First-principles data

crystal  space group  case  theory  result
MoTaMnO6  No. 102  -  r2SCAN+U  sizes of spin moments (with spin-orbit coupling, Mn) 4.08 μB; sizes of spin moments (with spin-orbit coupling, Mo) 0.61 μB
MgSbH  P2/m  -  HSE06 hybrid DFT  computed band gap 0.00 eV
Mn2GeSe4  No. 82  -  r2SCAN+rVV10  mean electron effective mass 0.89 electron masses
nickel(II) telluride  No. 160  -  r2SCAN meta-GGA  colour CIELAB (L*) 80; colour CIELAB (a*) -2; colour CIELAB (b*) 10; colour CIELAB (C*) 10
IrMgAgF6  No. 163  -  r2SCAN meta-GGA  rms displacement along one axis at 0 K (Ag) 0.046 Å; rms displacement along one axis at 0 K (Mg) 0.055 Å; rms displacement along one axis at 0 K (Ir) 0.033 Å; rms displacement along one axis at 0 K (F) 0.065 Å
Pt6Ni2Nb  No. 12  -  r2SCAN meta-GGA  mean Bader charge (Nb) 1.70 e; mean Bader charge (Ni) 0.27 e; mean Bader charge (Pt) -0.37 e
MgZn2Te3  C2221  (110) surface, 5.9 Å film  DFT (PBEsol)  surface electron affinity 3.54 eV
Ru3Ta  No. 187  at a temperature of 300 K  r2SCAN meta-GGA  frequency below which heat is carried (50%) 112 cm-1; frequency below which heat is carried (90%) 172 cm-1